Calculated properties

At the r2SCAN+rVV10 level, Ba2In2Bi2P in C2/m shows a reflectance at 450 nm of 49 %, a reflectance at 550 nm of 46 %, a reflectance at 633 nm of 52 % and a reflectance at 650 nm of 53 %.

At the r2SCAN+rVV10 level, NaMgPS4 in I-4 shows a shear modulus G of 5 GPa and an elastic modulus (E) of 15 GPa.

According to DFT (r2SCAN), C16H16O5S in P-1 has a r²SCAN bandgap excluding SOC of 2.98 eV.

According to r2SCAN+rVV10, CsPbBr2Cl in Cmcm has a m*h,∥c of 0.61 m_e, a mh* (∥ a) of 1.2 m_e and a hole eff. mass (b direction) of 1.3 m_e.

At the hybrid DFT (HSE06) level, BaTm2O4 in Pnma shows an ε∞ of 3.81, a refraction index of 1.95, a n_max − n_min of 0.023, a reflectivity below the band gap of 0.104 and an electronic polarisability of 12.0 Å³ per formula unit.

At the r2SCAN+rVV10 level, Fm-3m MgS(100) on Fd-3m Bi2Sn2O7(110) shows an interfacial work of separation of 0.890 J/m^2, a shortest interatomic distance across the interface of 2.00 Å and an interfacial dipole of 0.0282 eV.

At the r2SCAN+rVV10 level, Sn(100) on Ti-ended PbTiO3(100) (tetragonal perovskite structure) shows an interfacial distance of 2.57 Å.

At the hybrid DFT (HSE06) level, RbCeTeS in R3m shows a calculated direct gap Eg^dir of 2.44 eV.

According to DFT (r2SCAN), V_P^{×} in UPS in P4/nmm (supercell of 24 atoms) has a D(E) averaged from about 0.4 eV below to about 0.4 eV above EF of 0.891 states/eV per atom, a spin polarization near the Fermi level of 70.79 % and a largest local spin magnetic moment μ_spin of 2.285 μB.

According to r2SCAN+U, Cu3VO6 in Cmc21 has a Debye velocity vD of 2.85 km s⁻¹, a highest acoustic velocity v_max over all propagation directions of 6.66 km s⁻¹, a min. single-crystal sound speed (all directions) of 2.10 km s⁻¹, an acoustic impedance Z (polycrystal) of 21.4 MRayl and a minimum lattice thermal conductivity at 300 K (Cahill model) of 0.94 W/m·K.

According to r2SCAN+U+rVV10, CdMn2SnCl8 in P2/m has an abs(m_spin) on Mn (SOC) of 4.50 μB.

At the HSE06 + spin-orbit coupling level, hole-type charge carriers in BaCa2V2O8 in R-3 (remark: The holes are so heavy that they may hop rather than move in bands, which the calculation assumes) shows a Seebeck coefficient α for a doping density of 1e+18/cm³ at 900 K of 900 μV/K, a Seebeck coefficient α for a doping density of 1e+19/cm³ at 900 K of 702 μV/K, a Seebeck coefficient α for a doping density of 1e+20/cm³ at 900 K of 504 μV/K and a Seebeck coefficient α for a doping density of 1e+21/cm³ at 900 K of 305 μV/K.

At the a hydrogen-like model (on r2SCAN's band mass) level, interstitial Cu in In2SnO5 in Pnma (remark: a hydrogen-like estimate) shows a donor CTL below the CB minimum of 0.01 eV.

According to r2SCAN+rVV10, C11H12Cl2N6O in P-1 has a formation energy relative to the convex hull of 250 meV atom⁻¹, an E_coh of 4.76 eV/atom and a ρ_calc of 1.65 g cm⁻³.

At the DFT (r2SCAN) level, ScZrMnSi2 in C2/m shows an average QTAIM charge of Sc of 1.51 e, an average QTAIM charge of Zr of 1.34 e, an average QTAIM charge of Mn of -0.05 e and an average QTAIM charge of Si of -1.40 e.

According to DFT (r2SCAN), BaBiRuO6 in P312 has a Ba phonon band center of 87 cm⁻¹, a Bi phonon band center of 143 cm⁻¹, a Ru phonon band center of 255 cm⁻¹ and an O phonon band center of 405 cm⁻¹.

At the DFT (r2SCAN) level, CuAgSn4 in C2/c shows a bare Drude plasma energy of 5.26 eV, a smallest principal Drude plasma energy ħω_p of 3.98 eV, a lowest plasmon energy of 12.33 eV, a localized surface plasmon resonance quality factor −ε1/ε2 at 633 nm of 0.94, a fraction of incident sunlight absorbed by an opaque specimen of 22 % and a daylight transmission at 10 nm thickness of 14 %.

At the DFT (r2SCAN) level, thallium dichromate (Tl2Cr2O7) in P-1 shows an electron mass in a direction 13° away from the perpendicular to the b–c plane of 2.1 m_e, an electron effective mass me* at 13° to [011] of 7.4 m_e and an electron effective mass me* at 15° to [01−1] of 8.5 m_e.

At the DFT-PBEsol level, RbPbCl3 in R-3c shows an enthalpy of formation of -1.53 eV/atom.

At the r2SCAN+rVV10 with HSE06 band edges level, a Ga2O3(10-11) [R-3c]/CaO(100) [Fm-3m] junction shows a valence-band offset (Ga2O3 minus CaO) of -1.35 eV and a conduction-band offset (Ga2O3 minus CaO) of -2.03 eV.

According to DFT (r2SCAN), Sc2W4Zn3C3 in C2/c has a number of electrons in occupied 3d states per Sc atom of 2.0, a mean energy of the filled scandium 3d states measured from the Fermi level of -2.64 eV, a number of electrons in occupied 5d states per W atom of 5.0, a mean energy of the filled tungsten 5d states measured from the Fermi level of -3.63 eV, a number of electrons in occupied 3d states per Zn atom of 9.9 and a mean energy of the filled zinc 3d states measured from the Fermi level of -7.44 eV.

At the DFT (r2SCAN) level, MnPtS2 in R-3m (no spin) shows a D(E) averaged from about 0.4 eV below to about 0.4 eV above EF of 1.190 states/eV per atom.

At the B3LYP level, Zr2TiS4Se2 in Cm shows a calculated energy gap of 1.45 eV.

According to a learned potential, amorphous Ge20Si9S71 has a volumetric mass density of 2.089 g cm⁻³, a number density (ρN) of 31.592 atoms/nm³ and a MCN of 2.590.

According to r2SCAN with HSE06 band edges, Si vacancy in CaAlSiO4F in C2/c has a number of unpaired electrons in the +3 charge state of 1, a number of unpaired electrons in the +2 charge state of 0.00, a number of unpaired electrons in the +1 charge state of 1, a number of unpaired electrons in the 0 charge state of 2, a number of unpaired electrons in the -2 charge state of 0.00 and a number of unpaired electrons in the -3 charge state of 1.

At the DFT (r2SCAN) level, Ba12Ir2Au5 in C2/m shows an average QTAIM charge of Ba of 1.02 e, an average QTAIM charge of Ir of -1.90 e and an average QTAIM charge of Au of -1.68 e.

According to DFT (LDA), Ag3CuRu2 in Amm2 (ε_biax = +1.5% in the (001) plane) has a magnetization M of 0.11 μ_B/atom.

At the r2SCAN+U level, MnFe2Sb2(PO4)6 in R-3 (at 300 K) shows an ω at 90% κph accumulation (100 nm grains) of 337 cm⁻¹.

According to DFT (r2SCAN), Ca6MgNi in R-3m (remark: metallic, and in good metals electrons carry most of the heat) has a Pugh's ratio B/G of 3.02, a longitudinal elastic wave velocity (vl) of 3.92 km s⁻¹, a sound velocity vT (shear mode) of 1.88 km s⁻¹, a Debye-averaged speed of sound of 2.11 km s⁻¹, a TD of 189 K and a κph,min of 0.39 W/m·K.

At the HSE06 + spin-orbit coupling level, conduction electrons in KScH2As2O8 in C2/c shows a Seebeck coefficient α for a doping density of 1e+18/cm³ at 300 K of -413 μV/K, a Seebeck coefficient α for a doping density of 1e+19/cm³ at 300 K of -221 μV/K and a Seebeck coefficient α for a doping density of 1e+20/cm³ at 300 K of -73 μV/K.

According to DFT (r2SCAN), tau-boride Ni21B6Sb2 has an imaginary dielectric function ε2 (interband only) at 0.5 eV of 100, an imaginary dielectric function ε2 (interband only) at 0.75 eV of 58, an imaginary dielectric function ε2 (interband only) at 1 eV of 38, an imaginary dielectric function ε2 (interband only) at 1.25 eV of 25, an imaginary dielectric function ε2 (interband only) at 1.5 eV of 22 and an imaginary dielectric function ε2 (interband only) at 2 eV of 17.

According to DFT (r2SCAN), La5Rh2Ag in I4/mcm has a N(EF) of 1.04 per eV per atom.